Formula; Space group; Method; Remark; Result
SrCa₂P₂; #164; LDA; -; unit cell volume (5 atoms) 134.1 Å³
CaGe₂F₆; #15; r²SCAN; -; "unit cell volume 716.4 Å³; number of atoms in the cell 36"
PdInSn₂; #11; r²SCAN; -; cell volume V (Z = 2) 183.0 Å³
ZrNb₂WO₄(AsO₄)₄; #75; r2SCAN+rVV10; -; "cell volume (28 atoms) 346.9 Å³; volume per atom 12.39 Å³"
InAlTe2S; Cm; r2SCAN+D3(BJ)-ATM; -; "volume of the unit cell 584.6 Å³; number of atoms in the cell 20; volume per atom 29.23 Å³"
Ga₃As₂Sb; #156; PET-OMat-S (machine-learned potential); -; "cell volume (6 atoms) 155.3 Å³; volume per atom 25.88 Å³"
Sr₂ScReO₆; #225; PBEsol; -; "volume of the conventional unit cell 506.6 Å³; number of atoms in the cell 40; volume per atom 12.67 Å³"
Ca₂CuGa₂As₃; #187; r2SCAN+rVV10; -; volume of the unit cell (8 atoms) 173.2 Å³
Ba₂Cu₃O₄Cl₂; #139; r2SCANh; -; "cell volume V 425.0 Å³; number of atoms in the cell 22"
Ba₃SiO₅; #140; SevenNet-0 (machine-learned potential); -; unit-cell volume (36 atoms) 624.3 Å³
CsTlLa2Th2Ti2O12; Pmma; r²SCAN; -; "unit cell volume 639.2 Å³; number of formula units Z 2"
In₂AlTe₄; #121; AM05; doubtful: it relaxed to a cell whose proportions differ from the given one's by over 8%; "unit-cell volume 504.7 Å³; number of formula units Z 2; volume per atom 36.05 Å³"
hexagonal ZrP; P63/mmc; r²SCAN; -; "unit cell volume 149.7 Å³; number of atoms in the cell 8; volume per atom 18.71 Å³"
AlGa₃P₃As; #38; PET-OMat-S (machine-learned potential); -; "conventional cell volume 344.7 Å³; number of formula units Z 2; volume per atom 21.54 Å³"
TaMnCoAl; #216; r2SCAN+rVV10; -; "conventional cell volume 203.7 Å³; number of formula units Z 4"
ThUN₂; #166; PBE; -; "unit-cell volume (hexagonal axes) 189.4 Å³; number of atoms in the cell 12"
LaLu₂N₃; #164; r²SCAN; -; unit cell volume (Z = 1) 89.52 Å³
Ca₃YPt₄; #139; r²SCAN; -; volume of the unit cell (16 atoms) 334.4 Å³
Ca₂NiCu₂; #71; r²SCAN; -; unit-cell volume (Z = 2) 191.2 Å³
LaAu7Al5; Imm2; r²SCAN; -; "volume of the conventional unit cell 465.7 Å³; number of atoms in the cell 26; volume per atom 17.91 Å³"
Zr₄SnPN₂; #187; r2SCAN+rVV10; -; "unit cell volume 129.4 Å³; number of formula units Z 1"
BaTiN2; P21/c; r²SCAN; -; "volume of the unit cell 287.8 Å³; number of formula units Z 4"
Mg₂La₂BiSbO; #63; r²SCAN; -; "volume of the unit cell 671.6 Å³; number of atoms in the cell 28"
Ni2Au; I4/mmm; AM05; -; "unit-cell volume 75.48 Å³; number of atoms in the cell 6"